monoclinic Bi₂Sb₂Se₃Te₃ (Cm, No. 8)
functional: PBE+D3(BJ)
cell volume: 597.6 Å³
number of formula units Z: 2
volume per atom: 29.88 Å³

OsPSb (Pmn21)
functional: DFT (PBEsol)
unit cell volume (6 atoms): 106.8 Å³

Cd3ZnS4 (P-43m)
functional: SG4
volume of the unit cell: 186.2 Å³
number of formula units Z: 1

monoclinic Sn₅Pt₂Ca₅ (C2/m, No. 12)
functional: r2SCAN meta-GGA
cell volume: 617.5 Å³
number of atoms in the cell: 24

monoclinic AgLiSiSSe₂ (P2₁, No. 4)
functional: HSE06 hybrid DFT
cell volume V (Z = 2): 271.3 Å³

cubic AlCoMnTa (F-43m, No. 216)
functional: WC
unit-cell volume (Z = 4): 205.2 Å³

monoclinic BiSbSe₃ (Cm, No. 8)
functional: PET-MAD-S 1.6+D3(BJ) (machine-learned potential)
volume of the conventional unit cell: 837.1 Å³
number of atoms in the cell: 30

HPC-bismuth oxide
functional: r2SCAN meta-GGA
volume of the unit cell (20 atoms): 305.0 Å³

tetragonal BeRh₅Mg₂B₂ (P4/mbm, No. 127)
functional: r2SCAN meta-GGA
volume of the conventional unit cell (20 atoms): 239.6 Å³
volume per atom: 11.98 Å³

tetragonal Al₂FeSc (P4/mmm, No. 123)
functional: DFT (PBEsol)
remark: doubtful: it relaxed to a cell whose proportions differ from the given one's by over 8%
unit-cell volume (4 atoms): 59.75 Å³

orthorhombic Ti₄BC (Imma, No. 74)
functional: DFT (PBEsol)
unit cell volume (24 atoms): 325.9 Å³
volume per atom: 13.58 Å³

monoclinic NbTaLa₂O₈ (Cm, No. 8)
functional: DFT (PBEsol)
conventional cell volume (24 atoms): 322.9 Å³

Ag3Cd2AsO6 (C2/m)
functional: r2SCAN+D3(BJ)
volume of the unit cell: 333.3 Å³
number of formula units Z: 2

B2 TiNi
functional: DFT-LDA
cell volume V (2 atoms): 25.34 Å³
volume per atom: 12.67 Å³

hexagonal Zr₄C₃As (P6₃/mmc, No. 194)
functional: DFT (PBEsol)
cell volume: 229.4 Å³
number of formula units Z: 2
volume per atom: 14.34 Å³

monoclinic ZnCaF₄ (C2/c, No. 15)
functional: r2SCAN+rVV10
unit cell volume: 296.2 Å³
number of atoms in the cell: 24

cubic CuBa (Pm-3m, No. 221)
functional: DFT (PBE)
unit cell volume (2 atoms): 62.69 Å³

In3AlAs4 (R3m)
functional: PET-OMat-S (machine-learned potential)
volume of the unit cell (hexagonal axes): 672.7 Å³
number of atoms in the cell: 24
volume per atom: 28.03 Å³

rhombohedral Hf₃B₂C₂ (R-3m, No. 166)
functional: r2SCAN meta-GGA
volume of the unit cell (hexagonal axes): 239.4 Å³
number of formula units Z: 3

rhombohedral Cu₃Al₂ (R-3m, No. 166)
functional: HSEsol
unit cell volume (hexagonal axes, 15 atoms): 197.2 Å³

M'-LuTaO4 (P2/c)
functional: MACE-MPA-0 (machine-learned potential)
remark: doubtful: it relaxed to a cell whose proportions differ from the given one's by over 8%
cell volume V: 151.5 Å³
number of formula units Z: 2
volume per atom: 12.63 Å³

orthorhombic CaSrSi (Pnma, No. 62)
functional: DFT (PBEsol)
volume of the unit cell: 351.8 Å³
number of formula units Z: 4

La2Mn4Al3GaC2 (I4mm)
functional: DFT (PBEsol)
unit-cell volume (24 atoms): 351.2 Å³
volume per atom: 14.64 Å³

Au2Bi2O2SSe (P4mm)
functional: vdW-DF2
cell volume: 168.1 Å³
number of formula units Z: 1